Computed values

We ran r²SCAN+U on Pb2MgPuO6 in No. 14 and found that its sizes of spin moments (with spin-orbit coupling, Pu) is 1.84 μB and its net spin moment (with spin-orbit coupling) is 1.88 μB per formula unit. When RbPuO(PO4) in No. 15 is calculated with r²SCAN, the sizes of spin moments (with spin-orbit coupling, Pu) is 3.30 μB and the net spin moment (with spin-orbit coupling) is 3.86 μB per formula unit. When UTe2I2 in C2/m is calculated with r²SCAN+rVV10, the sizes of spin moments (with spin-orbit coupling, U) is 2.04 μB. When PaTl2Po3 in No. 12 is calculated with r²SCAN+rVV10, the sizes of spin moments (with spin-orbit coupling, Pa) is 0.92 μB and the net spin moment (with spin-orbit coupling) is 0.94 μB per formula unit. When Sr2HgOsO6 in No. 146 is calculated with r²SCAN, the sizes of spin moments (with spin-orbit coupling, Os) is 0.65 μB.